Simulation summary

ZnMgO₂ (I4₁/amd, #141) was studied in DFT (PBEsol), where its unit cell volume (16 atoms) equals 152.6 Å³ and its volume per atom equals 9.536 Å³.

Nb₂LiCsS₆ (R32, #155) was studied in DFT (LDA), where its unit cell volume (hexagonal axes) equals 628.5 Å³ and its number of formula units Z equals 3.

zinc-blende CdSe (F4̄3m, #216) was studied in DFT (r2SCAN), where its volume of the unit cell equals 230.8 Å³ and its number of formula units Z equals 4.

β-cristobalite SiO₂ (I4̄2d, #122) was studied in PBEsol+D3(BJ), where its unit cell volume (12 atoms) equals 173.2 Å³.

CsNO₂ (P3₁21, #152) was studied in DFT (r2SCAN), where its volume of the conventional unit cell (Z = 3) equals 240.6 Å³ and its volume per atom equals 20.05 Å³.

Within SevenNet-l3i5 (machine-learned potential), Sn₂Cd₂MgS₅ (R3̄m, #166) is found to have a conventional cell volume (hexagonal axes) of 656.8 Å³ and a number of formula units Z of 3.

Within PET-OMat-S (machine-learned potential), Zn₄Co₃Rh (P4/mmm, #123) is found to have a volume of the unit cell of 100.2 Å³ and a number of atoms in the cell of 8.

Al₃NbZr₄ (I4/mcm, #140) was studied in DFT (r2SCAN), where its volume of the conventional unit cell equals 637.8 Å³ and its number of formula units Z equals 4.

Within HISS, Na2Pd3O4 (Immm) is found to have a unit cell volume of 217.5 Å³, a number of formula units Z of 2 and a volume per atom of 12.08 Å³.

Within DFT (r2SCAN), NpGeS (Pmmn) is found to have a cell volume V (6 atoms) of 129.7 Å³.

Within revPBE+D3, Pb₄V₂O₂₁Se₆ (Fdd2, #43) (remark: D3 may have made this false) is found to have a unit cell volume of 4161 Å³ and a number of atoms in the cell of 264.

Within DFT (r2SCAN), CsBrF₆ (R3̄, #148) is found to have a unit cell volume (hexagonal axes) of 431.3 Å³ and a number of atoms in the cell of 24.

Within MACE-MPA-0 (machine-learned potential), Ti₃Sr₂BaO₉ (P4/mmm, #123) is found to have a unit-cell volume of 188.2 Å³, a number of formula units Z of 1 and a volume per atom of 12.54 Å³.

CoTiTa (Ima2, #46) was studied in PET-OMAD-S (machine-learned potential), where its volume of the conventional unit cell (Z = 4) equals 174.9 Å³.

Within DFT (PBEsol), Cr2NiAu3Pd2 (Fmmm) is found to have a conventional cell volume (Z = 4) of 472.4 Å³.

Within r2SCAN+D4, TiZrTe₄ (P3̄m1, #164) is found to have a volume of the unit cell (6 atoms) of 176.5 Å³ and a volume per atom of 29.42 Å³.

CsCmTe2 (R-3m) was studied in r2SCAN+rVV10, where its unit cell volume (hexagonal axes, 12 atoms) equals 482.9 Å³.

Ge₃Hf₃N₈ (P6̄, #174) was studied in DFT (PBE), where its conventional cell volume equals 210.0 Å³, its number of formula units Z equals 1 and its volume per atom equals 15.00 Å³.

Within r2SCAN+D3(BJ), AgLuSSe (R3̄m, #166) is found to have a conventional cell volume (hexagonal axes, 24 atoms) of 529.2 Å³.

AgAuY (Cmcm, #63) was studied in r2SCAN+rVV10, where its unit-cell volume equals 253.8 Å³, its number of atoms in the cell equals 12 and its volume per atom equals 21.15 Å³.

Within hybrid DFT (HSE06), CaLa2Ag5Au (Amm2) is found to have a cell volume V (Z = 2) of 449.1 Å³.

Within DFT (PBEsol), Ga₂Cr₂Y (I4/mmm, #139) is found to have a cell volume (10 atoms) of 168.1 Å³ and a volume per atom of 16.81 Å³.

BiFeO3 (R3c) was studied in PET-OMat-S (machine-learned potential) (remark: not the ground state), where its cell volume (hexagonal axes, Z = 6) equals 387.9 Å³.

Y2RhSn (P21/m) was studied in SevenNet-0 (machine-learned potential) (remark: doubtful: it relaxed to a cell whose proportions differ from the given one's by over 8%), where its unit-cell volume (8 atoms) equals 202.3 Å³.

Within DFT (PBE), B1 TiC is found to have a unit cell volume (8 atoms) of 81.45 Å³.

Within DFT (r2SCAN), SnTe (R3m, #160) is found to have a cell volume V (hexagonal axes, Z = 3) of 197.2 Å³.

Within DFT (PBEsol), KAu₃C₄N₄ (R3̄m, #166) is found to have a cell volume (hexagonal axes, Z = 3) of 723.6 Å³.

Within DFT (r2SCAN), Sn₅Ni₂Mg₄ (P2/m, #10) is found to have a unit-cell volume (Z = 1) of 228.8 Å³.

Within DFT (r2SCAN), Al₂CdB₂₈ (P1, #1) is found to have a volume of the conventional unit cell of 491.7 Å³ and a number of formula units Z of 2.

Within DFT (r2SCAN), YCa₂Se₃ (C2/m, #12) is found to have a volume of the conventional unit cell (12 atoms) of 300.8 Å³.

Within WC, chalcopyrite ZnSiP2 (I-42d) is found to have a conventional cell volume of 300.0 Å³, a number of atoms in the cell of 16 and a volume per atom of 18.75 Å³.

AlInN₂ (Pmn2₁, #31) was studied in DFT (r2SCAN), where its volume of the unit cell equals 102.0 Å³ and its number of formula units Z equals 2.